At the PBE0 level, the O-F pair (O(i)–F(O)) in ordered Hf0.5Zr0.5O2 (#7) (an ordered alloy) (remark: the host may rearrange around F_O–O_i(+1)) shows an E_b for F(O)⁺ + O(i)⁰ ⇌ (F(O)–O(i))⁺ (> 0 is attractive) of 0.13 eV. According to hybrid DFT (HSE06), the H-Ca pair (H(i)–Ca(Hf)) in monoclinic HfO2 has an E_b for Ca(Hf)²⁻ + H(i)⁺ ⇌ (Ca(Hf)–H(i))⁻ (> 0 is attractive) of 0.88 eV and an E_b for Ca(Hf)²⁻ + H(i)⁻ ⇌ (Ca(Hf)–H(i))³⁻ (> 0 is attractive) of -0.20 eV. At the DFT (r2SCAN) level, B on Ge's site next to Si on Ge's site in diamond-cubic Ge (Fd-3m) shows an E_b for B(Ge)⁻ + Si(Ge)⁰ ⇌ (B(Ge)–Si(Ge))⁻ (> 0 is attractive) of 0.03 eV. At the PBE0 level, Hf on Si's site next to Hf on Si's site in alpha-quartz SiO2 (P3221) shows an E_b for Hf(Si)⁰ + Hf(Si)⁰ ⇌ (Hf(Si)–Hf(Si))⁰ (> 0 is attractive) of -0.27 eV and an E_b for Hf(Si)⁻ + Hf(Si)⁰ ⇌ (Hf(Si)–Hf(Si))⁻ (> 0 is attractive) of 0.40 eV. According to DFT (r2SCAN), the O-C pair (O(N)–C(N)) in beta-Si3N4 has an E_b for C(N)⁺ + O(N)⁺ ⇌ (C(N)–O(N))²⁺ (> 0 is attractive) of -0.52 eV, an E_b for C(N)⁰ + O(N)⁺ ⇌ (C(N)–O(N))⁺ (> 0 is attractive) of -0.03 eV and an E_b for C(N)⁻ + O(N)⁺ ⇌ (C(N)–O(N))⁰ (> 0 is attractive) of 0.80 eV. According to PBE0, the N-La pair (N(O)–La(Zr)) in monoclinic ZrO2 (#14) (remark: the host may rearrange around La_Zr–N_O(+4)) has an E_b for La(Zr)⁻ + N(O)⁵⁺ ⇌ (La(Zr)–N(O))⁴⁺ (> 0 is attractive) of 1.36 eV. At the PBE0 level, the B-B pair (B(N)–B(N)) in h-BN (#194) (remark: B_N(+1) may not be converged) shows an E_b for B(N)⁰ + B(N)⁺ ⇌ (B(N)–B(N))⁺ (> 0 is attractive) of 3.36 eV. At the hybrid DFT (HSE06) level, the S-Li pair (S(O)–Li(Zn)) in zinc oxide ZnO (remark: a level of Li_Zn(0) may be missing; Li_Zn probably holds its hole too weakly here) shows an E_b for neutral pair from neutral constituents (> 0 is attractive) of 0.64 eV. According to hybrid DFT (HSE06), O on N's site next to interstitial N in wurtzite AlN (P63mc) (remark: the host may rearrange around O_N–N_i(+1)) has an E_b for O(N)⁺ + N(i)⁰ ⇌ (O(N)–N(i))⁺ (> 0 is attractive) of 0.30 eV. At the DFT (r2SCAN) level, the H-F pair (H(i)–F(O)) in corundum (Al2O3) shows an E_b for F(O)⁺ + H(i)⁺ ⇌ (F(O)–H(i))²⁺ (> 0 is attractive) of -0.19 eV, an E_b for F(O)⁺ + H(i)⁻ ⇌ (F(O)–H(i))⁰ (> 0 is attractive) of 0.99 eV and an E_b for F(O)⁻ + H(i)⁻ ⇌ (F(O)–H(i))²⁻ (> 0 is attractive) of 0.59 eV.